Calculated properties

At the rVV10 level, Ti2Sn3S10 (P-3m1) shows a unit cell volume of 331.4 Å³ and a number of atoms in the cell of 15.
According to r²SCAN, Ga3 Hf3 Ni1 Pd2 (P-6) has a unit cell volume of 295.4 Å³ and a number of atoms in the cell of 18.
At the r²SCAN level, Pd1 Sr1 (Cmcm) shows a unit cell volume of 218.0 Å³ and a number of atoms in the cell of 8.
According to r²SCAN, ScNbSb (I4/mmm) has a unit cell volume (Z = 4) of 254.4 Å³.
At the OFR2 level, rock-salt InSe shows a unit cell volume (Z = 4) of 196.6 Å³.
According to GGA-PBEsol, Ca1 Fe2 Ge4 Ir2 Sr1 (C222) (remark: doubtful: it relaxed to a cell whose proportions differ from the given one's by over 8%) has a unit cell volume of 348.0 Å³ and a number of formula units Z of 2.
According to r²SCAN, Al3 As6 Ga2 In1 (P31m) has a unit cell volume (12 atoms) of 284.0 Å³.
At the GGA-PBE level, B2 HfCo (Pm-3m) shows a unit cell volume of 31.59 Å³ and a number of atoms in the cell of 2.